Calculated properties

Within DFT-LDA, HgPb2SSe2 [Imm2, no. 44] is found to have a unit-cell volume of 294.9 Å³ and a number of atoms in the cell of 12.